{"compound": "Na3GaP2O8", "space_group": "C2/m", "system": "on the lattice of Na3InP2O8", "method": "PBEsol", "ε(0)": 14}
{"compound": "CoPd2Be3", "space_group": "P-3m1", "method": "r2SCAN", "ρ [g/cm3]": 8.00, "energy relative to competing phases [meV atom⁻¹]": 33, "E_coh per atom [eV/atom]": 4.49, "density of states at the Fermi level [per eV per atom]": 0.18}
{"compound": "TlSnSbO6", "space_group": "P4_2nm", "method": "r2SCAN", "effective mass of electrons [m_0]": 0.17}
{"compound": "Ta2CrPt9", "space_group": "P4/mmm", "method": "r2SCAN", "Ta–Pt nearest-neighbor distance [Å]": 2.70, "dNN(Pt–Pt) [Å]": 2.77, "Cr–Pt nearest-neighbor distance [Å]": 2.80}